DFT results

Task: estimate the LDA result for w-BN [P63mc].
Answer: cell volume (Z = 2) 23.07 Å³ and volume per atom 5.769 Å³

Q: What does r2SCAN+rVV10 give for AlNaP2S6 [Fdd2, No. 43]?
A: The cell volume (80 atoms) is 1809 Å³.

Task: estimate the PBE result for BaNi2F6 [Fm-3m].
Answer: cell volume (36 atoms) 523.8 Å³

Q: What does r2SCAN give for Sc2Se3 [Fddd, No. 70]?
A: The cell volume (80 atoms) is 1939 Å³.

Task: estimate the PBEsol result for Ti2N2O [Cmc21].
Answer: cell volume 325.4 Å³ and number of formula units Z 4

Task: estimate the r2SCAN+D3(BJ) result for LiK2As [R3m, No. 160] (remark: doubtful: it relaxed to a cell whose proportions differ from the given one's by over 8%).
Answer: cell volume (hexagonal axes) 333.5 Å³ and number of formula units Z 3

Task: estimate the r2SCAN+rVV10 result for Nb2SnBaO8 [C2/m, No. 12].
Answer: cell volume 399.2 Å³ and number of formula units Z 2

Task: estimate the PBEsol result for HgN2 [C2/m, No. 12] (remark: doubtful: two programs disagree under PBEsol).
Answer: cell volume (Z = 2) 153.4 Å³

Task: estimate the r2SCAN+rVV10 result for Sn3Ge2Te10 [P-3m1] (remark: doubtful: it relaxed to a cell whose proportions differ from the given one's by over 8%).
Answer: cell volume 449.7 Å³ and number of formula units Z 1

Q: What does r2SCAN give for Zr3ScN [Pm-3m, No. 221]?
A: The cell volume (Z = 1) is 95.30 Å³ and the volume per atom is 19.06 Å³.

Q: What does r2SCAN give for Al24Ga7MnN32 [Cm, No. 8]?
A: The cell volume (128 atoms) is 1366 Å³ and the volume per atom is 10.67 Å³.

Q: What does r2SCAN give for ZnCoV4 [P4/mmm, No. 123]?
A: The cell volume is 76.52 Å³ and the number of formula units Z is 1.

Q: What does MEAM (force field) give for γ-TiAl [P4/mmm]?
A: The cell volume is 33.10 Å³ and the number of formula units Z is 1.

Task: estimate the r2SCAN result for ZnSe.
Answer: cell volume 181.9 Å³, number of formula units Z 4 and volume per atom 22.73 Å³

Q: What does HSE06 give for KRbH2I4 [I422, No. 97]?
A: The cell volume is 1817 Å³, the number of atoms in the cell is 48 and the volume per atom is 37.85 Å³.

Task: estimate the r2SCAN result for GdBrF2 [P21/m, No. 11].
Answer: cell volume 142.2 Å³, number of formula units Z 2 and volume per atom 17.77 Å³

Q: What does r2SCAN give for CrLaO4 [I41/a, No. 88]?
A: The cell volume (Z = 4) is 321.8 Å³.

Q: What does r2SCAN give for FeNiB2 [Pmn21]?
A: The cell volume (8 atoms) is 61.76 Å³.

Q: What does r2SCAN give for Pb7Lu3 [Cmmm, No. 65]?
A: The cell volume is 552.8 Å³ and the number of atoms in the cell is 20.

Q: What does HSE06 give for RuSrP [P4/nmm, No. 129]?
A: The cell volume (6 atoms) is 145.8 Å³.

Task: estimate the r2SCAN result for bcc Pt.
Answer: cell volume 31.04 Å³ and number of atoms in the cell 2

Task: estimate the r2SCAN result for InRh2Li [Fm-3m, No. 225].
Answer: cell volume (16 atoms) 236.0 Å³

Task: estimate the r2SCAN+rVV10 result for BiDySe3 [Pnma, No. 62].
Answer: cell volume (Z = 4) 522.2 Å³ and volume per atom 26.11 Å³

Q: What does r2SCAN give for RhNbBaAs2 [I-4m2, No. 119]?
A: The cell volume (10 atoms) is 228.3 Å³.